Simulation summary

Ag2PbCl4 (space group C2/m); GGA-PBEsol; cell volume V: 372.7 Å³; number of atoms in the cell: 14
MgS4Se2Zn5 (space group No. 156); DFT-LDA; volume of the conventional unit cell (Z = 1): 243.1 Å³
elemental phosphorus (space group No. 53); r²SCAN+rVV10; unit-cell volume: 83.56 Å³; number of atoms in the cell: 4
WSi2 (space group P6/mmm); r²SCAN; cell volume: 41.27 Å³; number of formula units Z: 1
Pb4SSe3 (space group P-6m2); DFT-LDA; unit cell volume (8 atoms): 270.9 Å³; volume per atom: 33.87 Å³
Zn3Be2O5 (space group Pna21); r²SCAN; unit cell volume: 380.8 Å³; number of formula units Z: 4
ordered Cd0.5Zn0.5S (space group No. 156); Stillinger-Weber (force field); cell volume: 88.64 Å³; number of atoms in the cell: 4
Ba2CuTeO6 (space group C2/m); GGA-PBE (remark: it relaxed far from the starting structure); cell volume V: 606.4 Å³; number of formula units Z: 4; volume per atom: 15.16 Å³
HfS4W (space group No. 156); rev-vdW-DF2; unit cell volume (Z = 1): 120.2 Å³
HfTi2Pt4Sb4 (space group Fmm2); HSE; unit-cell volume (Z = 4): 949.4 Å³
AgCd2InS4 (space group No. 31); GGA-PBEsol; conventional cell volume: 389.5 Å³; number of formula units Z: 2
Ba6F26Mg7 (space group No. 71); r²SCAN+rVV10; cell volume V (Z = 2): 1047 Å³
rhodium orthovanadate (space group No. 18); r²SCAN; cell volume V: 119.4 Å³; number of atoms in the cell: 12; volume per atom: 9.950 Å³
aluminium arsenide; PBEsol+D3(BJ); unit cell volume (Z = 4): 181.3 Å³
As2F4O4Sr3 (space group No. 14); HSE; unit cell volume: 446.2 Å³; number of atoms in the cell: 26
AgCNO (space group No. 6); DFT-LDA; unit cell volume: 99.92 Å³; number of formula units Z: 2